First-principles data

| Compound | Symmetry | Functional | Electrons per atom (filled shells, Au 5d) | Band centre from the Fermi level (filled shells, Au 5d) [eV] | Electrons per atom (filled shells, Sb 5s) | Band centre from the Fermi level (filled shells, Sb 5s) [eV] | Electrons per atom (filled shells, Sb 5p) | Band centre from the Fermi level (filled shells, Sb 5p) [eV] |
|---|---|---|---|---|---|---|---|---|
| AuSb<sub>2</sub>P | Pmm2, orthorhombic | r2SCAN meta-GGA | 9.6 | -4.97 | 1.8 | -9.22 | 3.1 | -3.71 |